Computed values

Within r2SCAN on a learned potential's paths, Ag diffusion via vacancies in orthorhombic Ag2 O3 Si1 in P2_12_12_1, #19 (ion charge: 1, path: the easiest that leads in all three directions) is found to have a migration barrier in all three directions of 0.52 eV.